r2SCAN+U predicts that Co₂EuP₂ [I4/mmm, tetragonal] has a Curie point temperature of 159 K, a TMF of 203 K and a magnon bandwidth W of 274 meV. r2SCAN+U gives WCaLiF₈ [I4̄, tetragonal] a Curie point temperature of 0.20 K, a TMF of 0.26 K, an asymptotic Curie temperature of 0.26 K, a magnon bandwidth W of 0.22 meV, a spin-wave stiffness of 0.69 meV Å² and an exchange stiffness A of 0.00 pJ/m. r2SCAN+U predicts that WSi2O6 [C2/c] has a Curie point temperature of 11 K, a TMF of 25 K, an asymptotic Curie temperature of 25 K, a magnon bandwidth W of 12 meV, a spin-wave stiffness of 11 meV Å² and an exchange stiffness A of 0.08 pJ/m. r2SCAN gives Mg₂ScY [P4/mmm, tetragonal] a Curie point temperature of 33 K, a TMF of 40 K, an asymptotic Curie temperature of 40 K and a magnon bandwidth W of 191 meV. r2SCAN+rVV10 gives VRb₄S₄ [P4₂/nmc, tetragonal] a Curie point temperature of 3.1 K, a TMF of 4.1 K, an asymptotic Curie temperature of 4.1 K, a magnon bandwidth W of 4.2 meV, a spin-wave stiffness of 18 meV Å² and an exchange stiffness A of 0.02 pJ/m. r2SCAN gives RhNiNa₄O₆ [C2, monoclinic] a Curie point temperature of 61 K, an asymptotic Curie temperature of -200 K and a spin-wave stiffness of 67 meV Å².